Computed values

[r²SCAN] Pd13Ga5 in which platinum replaces 3 of 26 palladium atoms: ΔV/V on formation from the elements = -9.05 %, enthalpy of formation from the elements = -0.5665 eV/atom, formation energy relative to competing phases = -0.0042 eV/atom